alpha-SrTa2O6 by DFT-r2SCAN (remark: no self-trapped carrier was found) → electron self-trapping energy 0.00 eV, self-trapping energy of an electron on a metal or metalloid 0.00 eV